DFT results

| formula | space group | system | theory | remark | result |
|---|---|---|---|---|---|
| LiSr2YTe4 | P2/m | - | r2SCAN+rVV10 | - | mh* (4° from a*) 0.64 m0; hole mass along the b-axis 0.68 m0; effective mass of holes at 4° to the c-axis 0.91 m0 |
| zinc-blende SiGe | F-43m | P_Ge–V_Ge pair, ordered arrangement of the alloy atoms | r²SCAN | P_Ge–v_Ge(0) can rearrange into a lower defect; P_Ge–v_Ge can rearrange into a lower defect; v_Ge(-1) can rearrange into a lower defect | binding energy of the complex (P_Ge[+] + V_Ge[-] -> (P_Ge-V_Ge)[0], positive if bound) 0.51 eV |